Simulation summary

orthorhombic In<sub>2</sub>CuSc (Cmcm, No. 63) by r²SCAN => real part of the relative permittivity at 633 nm 0.51, absorptive part ε<sub>2</sub> of the complex permittivity for 633 nm light 20
tetragonal Ga<sub>4</sub>AgPt<sub>3</sub>Ba<sub>2</sub> (P-4m2, No. 115) by r²SCAN => real part of the relative permittivity at 633 nm -7.7, absorptive part ε<sub>2</sub> of the complex permittivity for 633 nm light 16
CaAuInAl (Amm2) by r²SCAN => real part of the relative permittivity at 633 nm -0.86, absorptive part ε<sub>2</sub> of the complex permittivity for 633 nm light 24
tetragonal AgSe<sub>3</sub> (I4/mmm, No. 139) by r²SCAN => real part of the relative permittivity at 633 nm -23, absorptive part ε<sub>2</sub> of the complex permittivity for 633 nm light 4.2
NiAg2Zn5 (I4/mmm) by r²SCAN => real part of the relative permittivity at 633 nm -5.9, absorptive part ε<sub>2</sub> of the complex permittivity for 633 nm light 16
tetragonal AuRu<sub>2</sub>Ta (P4/mmm, No. 123) by r²SCAN => real part of the relative permittivity at 633 nm 16, absorptive part ε<sub>2</sub> of the complex permittivity for 633 nm light 39
VWRhIr (I-4m2) by r²SCAN => real part of the relative permittivity at 633 nm 10, absorptive part ε<sub>2</sub> of the complex permittivity for 633 nm light 41
tetragonal Ni<sub>9</sub>ScGe<sub>2</sub> (P4/mmm, No. 123) by r²SCAN => real part of the relative permittivity at 633 nm -12, absorptive part ε<sub>2</sub> of the complex permittivity for 633 nm light 27
orthorhombic AuGeTe<sub>2</sub> (Pmm2, No. 25) by r²SCAN+rVV10 => real part of the relative permittivity at 633 nm -21, absorptive part ε<sub>2</sub> of the complex permittivity for 633 nm light 35
SrCaPd (Pnma) by r²SCAN => real part of the relative permittivity at 633 nm -6.5, absorptive part ε<sub>2</sub> of the complex permittivity for 633 nm light 8.2
orthorhombic InMgCa<sub>3</sub> (Cmcm, No. 63) by r²SCAN => real part of the relative permittivity at 633 nm -6.8, absorptive part ε<sub>2</sub> of the complex permittivity for 633 nm light 8.3
orthorhombic Al<sub>5</sub>Zn<sub>7</sub>La (Imm2, No. 44) by r²SCAN => real part of the relative permittivity at 633 nm -24, absorptive part ε<sub>2</sub> of the complex permittivity for 633 nm light 32
rhombohedral Al<sub>2</sub>GaAgSc<sub>4</sub> (R-3m, No. 166) by r²SCAN => real part of the relative permittivity at 633 nm 0.91, absorptive part ε<sub>2</sub> of the complex permittivity for 633 nm light 22
cubic Al<sub>4</sub>Ag<sub>4</sub>Sr<sub>3</sub> (I-43m, No. 217) by r²SCAN => real part of the relative permittivity at 633 nm -4.0, absorptive part ε<sub>2</sub> of the complex permittivity for 633 nm light 22
monoclinic AuCoTe<sub>4</sub> (C2/m, No. 12) by r²SCAN+rVV10 => real part of the relative permittivity at 633 nm -7.7, absorptive part ε<sub>2</sub> of the complex permittivity for 633 nm light 26
orthorhombic Fe<sub>5</sub>Mn<sub>3</sub> (Cmmm, No. 65) by r²SCAN => real part of the relative permittivity at 633 nm -1.9, absorptive part ε<sub>2</sub> of the complex permittivity for 633 nm light 26
PdCu2Zn5 (I4/mmm) by r²SCAN => real part of the relative permittivity at 633 nm -11, absorptive part ε<sub>2</sub> of the complex permittivity for 633 nm light 7.2
tetragonal Bi<sub>3</sub>La (I4/mmm, No. 139) by r²SCAN+rVV10 => real part of the relative permittivity at 633 nm -10, absorptive part ε<sub>2</sub> of the complex permittivity for 633 nm light 16
tetragonal Ir<sub>2</sub>Mg<sub>4</sub>Sr (P4<sub>2</sub>/mnm, No. 136) by r²SCAN => real part of the relative permittivity at 633 nm -3.6, absorptive part ε<sub>2</sub> of the complex permittivity for 633 nm light 19
orthorhombic PdY<sub>2</sub>S (Cmcm, No. 63) by r²SCAN => real part of the relative permittivity at 633 nm -0.82, absorptive part ε<sub>2</sub> of the complex permittivity for 633 nm light 12
orthorhombic ZnMg<sub>5</sub>Y<sub>6</sub> (Cmmm, No. 65) by r²SCAN => real part of the relative permittivity at 633 nm -2.5, absorptive part ε<sub>2</sub> of the complex permittivity for 633 nm light 18
Ba3Sr2Pt2 (C2/m) by r²SCAN => real part of the relative permittivity at 633 nm -5.1, absorptive part ε<sub>2</sub> of the complex permittivity for 633 nm light 9.3
tetragonal Ta<sub>2</sub>TiSi<sub>2</sub> (P4/mbm, No. 127) by r²SCAN => real part of the relative permittivity at 633 nm -0.40, absorptive part ε<sub>2</sub> of the complex permittivity for 633 nm light 25
tetragonal FeCrV<sub>2</sub> (P4/mmm, No. 123) by r²SCAN => real part of the relative permittivity at 633 nm 12, absorptive part ε<sub>2</sub> of the complex permittivity for 633 nm light 26
tetragonal SnAlAu (P4/nmm, No. 129) by r²SCAN => real part of the relative permittivity at 633 nm -0.90, absorptive part ε<sub>2</sub> of the complex permittivity for 633 nm light 33
tetragonal ordered Ta<sub>0.5</sub>Nb<sub>0.5</sub>W (P4/mmm, No. 123) by r²SCAN => real part of the relative permittivity at 633 nm -4.3, absorptive part ε<sub>2</sub> of the complex permittivity for 633 nm light 17
tetragonal RhRuLaAs<sub>2</sub> (I-4m2, No. 119) by r²SCAN => real part of the relative permittivity at 633 nm 3.8, absorptive part ε<sub>2</sub> of the complex permittivity for 633 nm light 18
tetragonal AlZn<sub>3</sub>Pd<sub>4</sub>La<sub>2</sub> (P-4m2, No. 115) by r²SCAN => real part of the relative permittivity at 633 nm -6.4, absorptive part ε<sub>2</sub> of the complex permittivity for 633 nm light 13
orthorhombic Zn<sub>6</sub>AuPd<sub>5</sub> (Cmmm, No. 65) by r²SCAN => real part of the relative permittivity at 633 nm -8.4, absorptive part ε<sub>2</sub> of the complex permittivity for 633 nm light 8.6
tetragonal mercury monoxide by r²SCAN => real part of the relative permittivity at 633 nm 8.1, absorptive part ε<sub>2</sub> of the complex permittivity for 633 nm light 6.0
Ti2Pt9Au (P4/mmm) by r²SCAN => real part of the relative permittivity at 633 nm -0.58, absorptive part ε<sub>2</sub> of the complex permittivity for 633 nm light 37
cubic Al<sub>4</sub>NbSc (F-43m, No. 216) by r²SCAN => real part of the relative permittivity at 633 nm 6.9, absorptive part ε<sub>2</sub> of the complex permittivity for 633 nm light 33